Calculated properties

According to r2SCAN meta-GGA, HfAgSr2S5 (Cmc21) has an elastic tensor component C44 of 21.3 GPa, an elastic tensor component C55 of 27.0 GPa and an elastic tensor component C66 of 25.7 GPa. At the r2SCAN meta-GGA level, Sc5Ni2Sb (I4/mcm) shows an elastic tensor component C11 of 102 GPa, an elastic tensor component C12 of 66.2 GPa, an elastic tensor component C13 of 72.1 GPa, an elastic tensor component C33 of 93.2 GPa, an elastic tensor component C44 of 47.1 GPa and an elastic tensor component C66 of 17.5 GPa.